Task: estimate the r2SCAN+rVV10 result for Ir₂Lu₃Si₃ (space group Cmcm).
Answer: magnetic moment 0.00 μB/formula unit

Task: estimate the HSE06 result for TaZrN₃ (space group Pnma).
Answer: total magnetic moment 0.00 μB/formula unit

Q: What does r2SCAN+D4 give for L21 GaTiNi₂?
A: The magnetic moment is 0.00 μB/formula unit.

Task: estimate the r²SCAN result for MnFeGe2 (space group C2/m).
Answer: net magnetic moment per formula unit 0.00 μB

Task: estimate the r²SCAN result for Mo₂LuCN₂ (space group P6₃/mmc).
Answer: net magnetic moment 0.00 μB per formula unit

Q: What does HSE06 give for SiTe2O8 (space group C2)?
A: The magnetic moment is 0.00 μB per formula unit.

Task: estimate the r2SCAN+rVV10 result for CuK₂SbCl₆ (space group Fm3̄m).
Answer: net magnetic moment 0.00 μB/formula unit

Q: What does HSE06 give for NiCu₂GeO₅ (space group C2/m)?
A: The total magnetic moment is 3.99 μB per formula unit.

Q: What does HSE06 give for SnAlCo₄Mn₂ (space group R3̄m)?
A: The total spin moment is 14.61 μB/formula unit.

Task: estimate the r²SCAN result for Ru₄FeSi (space group P6̄m2).
Answer: net magnetic moment per formula unit 0.00 μB

Q: What does PBE give for TiCoY₂O₆ (space group P4/mmm) (remark: another spin order may be lower)?
A: The net magnetic moment is 0.65 μB/formula unit.

Task: estimate the r²SCAN result for Nb₁₁AuLi₆₀O₆₀ (space group P2/m).
Answer: magnetic moment 0.00 μB/formula unit